Computed values

A 2D form of RhSbSe4 (C2/m) (3 layers) was studied in HSE06+D3, where its calculated Eg (direct) equals 1.538 eV. ordered Sc0.5Al0.5N (P3m1) (-2.25% uniaxial strain along [11-20], other dimensions held) was studied in PBEsol, where its total energy per atom referenced to zero strain equals 5.541 meV/atom and its stress along the uniaxial loading direction (positive for tension) equals -6.410 GPa. Within r2SCAN, LiRa4Bi3O12 (Im-3m) is found to have an energy above the ground-state hull of 0.0 meV/atom, an E_coh per atom of 4.36 eV/atom, a volumetric mass density of 8.99 g/cm3 and a SOC-corrected formation energy of -1.874 eV/atom. Within r2SCAN+rVV10, SrAg2Se2 (P-3m1) is found to have a shear modulus of elasticity of 18.7 GPa, a tensile modulus of 50.4 GPa, a Poisson ratio of 0.35, a volumetric mass density of 6.29 g/cm3, a modulus of hydrostatic compression of 56.0 GPa and a universal elastic anisotropy index of 0.52. Within r2SCAN+D3(BJ), TiSnPtSe6 (P3m1) is found to have a lowest zone-center optical phonon frequency (negative if imaginary) of 19.83 1/cm. CaF2(111) (Fm-3m)/AlPO4(0001) (P3_121) was studied in r2SCAN+rVV10 with HSE06 band edges, where its Ev(film) - Ev(substrate) equals -1.15 eV and its Ec(film) - Ec(substrate) equals 0.506 eV. Within r2SCAN+rVV10, In(101) on a Si-terminated La2SiO5(010) substrate (remark: this method failed a lab check: a work of adhesion's change between two substrates) is found to have an interfacial work of separation of 0.500 J/m2, an adhesion energy Wad (capped at twice the metal's surface energy) of 0.504 J/m2 and a Young's contact angle of 91.4 degrees. Europium replacing tin in ilmenite TiSnO3 was studied in r2SCAN+rVV10 with HSE06 band edges, where its number of unpaired electrons in the +1 charge state equals 6 and its number of unpaired electrons in the 0 charge state equals 7. Within r2SCAN+rVV10 shifted to the HSE06 gap, AgHg2InS4 (I-42m) is found to have a calculated energy difference ΔE (absorption onset minus band gap) of 0.05 eV, a direct-transition absorption onset at α = 10 × 10⁴ cm⁻¹ of 2.26 eV, a 589 nm absorption coefficient due to k-conserving transitions of 9.1 per μm and a limiting efficiency of a 0.5-micrometre-thick solar cell based on the direct absorption spectrum of 27.8 %. Within r2SCAN+rVV10, LaPt2(111) (Fd-3m) on IrF3(01-12) (R-3c) (remark: this method failed a lab check: work of separation) is found to have an interfacial work of separation of 3.15 J/m2. Sr2Zn3Si (Cm) was studied in r2SCAN, where its volumetric mass density equals 4.83 g/cm3, its signed distance to the hull of all other phases (positive above) equals 57 meV/atom, its E_coh per atom equals 2.44 eV/atom and its DOS(EF) equals 0.45 per eV per atom. FeCo5 (P4/mmm) was studied in r2SCAN, where its maximum ρλ over the transport axes equals 10.2 ×10⁻¹⁶ Ω m² and its transport spin polarization equals 53 %. Within PBEsol, indium(I) sulfide (Cmcm) (-3% biaxial strain in the (001) plane) is found to have a volume of 22.6 Å3/atom. Within r2SCAN + SOC, PbSnTe2 (R3m) (remark: The undoped crystal's own electrons and holes change the coefficient by 10 μV/K or more up to 10¹⁹ per cm³ at 300 K, up to 10²⁰ at 600 K and up to 10²⁰ at 900 K, and the second set's often at heavier doping and lower temperature too. Those values, of which some even have their sign reversed, hang on the gap, and on giving electrons and holes the same relaxation time. r2SCAN usually makes a gap too narrow. HSE06 gives these bands a gap of 0.16 eV) is found to have a S (undoped, τ ∝ 1/DOS, 300 K) of 65 μV K⁻¹ and a S (undoped, τ ∝ 1/DOS, 900 K) of -25 μV K⁻¹. Within r2SCAN+rVV10, magnesium indium telluride (I-42m) is found to have a mh (∥ ab) of 0.51 m_0 and a hole effective mass along c of 0.69 m_0. manganese(III) arsenate (Cmmm) was studied in r2SCAN+U, where its average spin moment per Mn atom including induced moments equals 4 μB.